{"formula": "HgSH", "sg": "P21/c", "xc": "r2SCAN+rVV10", "magnetic moment per formula unit [μB]": 0.00}